First-principles data

Task: estimate the DFT-r2SCAN result for Ba$_{2}$Pd$_{6}$InSi [R$\bar{3}$m].
Answer: size of the Pd NMR quadrupolar coupling C$_{Q}$ 143 MHz, highest zero-field quadrupole resonance frequency of the Pd nuclei 39.3 MHz, principal component of the electric field gradient at the indium site -25.3 ×10²¹ V/m², indium electric field gradient (EFG) asymmetry parameter 0.00, size of the In NMR quadrupolar coupling C$_{Q}$ 472 MHz and highest zero-field quadrupole resonance frequency of the In nuclei 78.7 MHz

Task: estimate the DFT-r2SCAN result for Sc$_{8}$CrCo$_{15}$ [R$\bar{3}$m] (spin polarization neglected).
Answer: density 6.84 g/cm3, E$_{coh}$ 4.55 eV atom⁻¹ and DOS at E$_{F}$ 1.139 per eV per atom